Computed values

With RPBE, we obtain for β-cristobalite SiO2 (space group I-42d) a heat of formation of -2.60 eV per atom. Experiment gives SiO2 (alpha, P3121) a formation enthalpy of -910.94 kJ/mol (298 K).

With r2SCAN meta-GGA, we obtain for perovskite MoNaO<sub>3</sub> a heat of formation of -2.19 eV per atom.

With r2SCAN meta-GGA, we obtain for BiRbO<sub>2</sub> (space group C2/c) (without spin polarization) a heat of formation of -1.47 eV per atom.

With r2SCAN meta-GGA, we obtain for TlNiTi (space group P-62m) (remark: doubtful) a heat of formation of -0.06 eV per atom.